crystal & space group & theory & result \\
\hline
B$_2$PAs & Pm & CHGNet 0.3.0 (machine-learned potential) & volume of the unit cell 153.6 Å³; number of atoms in the cell 12 \\
Rb$_3$(SO$_4$)F & I4/mcm & r2SCAN meta-GGA & unit cell volume 651.2 Å³; number of formula units Z 4; volume per atom 18.09 Å³ \\
Ti$_3$InAl$_2$ & P4/mmm & DFT (PBEsol) & unit cell volume (Z = 1) 99.89 Å³ \\
BaCuZnGa & R3m & DFT (PBEsol) & unit cell volume (hexagonal axes, 12 atoms) 272.9 Å³ \\
InScSi2O7 & C2 & SevenNet-0 (machine-learned potential) & cell volume V (Z = 2) 267.2 Å³ \\
TaRu2Al6 & Fmmm & PET-OMat-S (machine-learned potential) & cell volume (36 atoms) 538.9 Å³; volume per atom 14.97 Å³ \\
MgIn$_2$O$_4$ & R3m & DFT (PBEsol) & volume of the unit cell (hexagonal axes, 42 atoms) 532.2 Å³ \\
Ba$_4$Ta$_2$O$_9$ & P6$_3$/m & MACE-MPA-0+D3(BJ) (machine-learned potential) & volume of the conventional unit cell (Z = 2) 539.9 Å³; volume per atom 18.00 Å³ \\
TiNbB2 & Pm & HSE06 hybrid DFT & conventional cell volume (Z = 1) 43.40 Å³; volume per atom 10.85 Å³ \\
RbMgAs & P4/nmm & r2SCAN meta-GGA & volume of the unit cell (Z = 2) 172.1 Å³ \\
LaAu$_2$Hg$_2$ & I4/mmm & HSE06 hybrid DFT & volume of the conventional unit cell 240.3 Å³; number of formula units Z 2; volume per atom 24.03 Å³ \\
Pd$_2$Si$_3$ & P6$_3$/mmc & HSE06 hybrid DFT & cell volume (10 atoms) 155.9 Å³ \\
RbPbYCl$_6$ & P$\bar{3}$1c & r2SCAN+rVV10 & conventional cell volume 605.3 Å³; number of atoms in the cell 18 \\
Cs$_3$Nb$_2$AsSe$_{11}$ & Cc & r2SCAN0 & conventional cell volume 2230 Å³; number of formula units Z 4 \\
vaterite-type ErBO$_3$ & C2/c & r2SCAN meta-GGA & unit cell volume 635.4 Å³; number of formula units Z 12 \\
Mo3TaSe6Te2 & P2/m & rev-vdW-DF2 & conventional cell volume 272.0 Å³; number of formula units Z 1 \\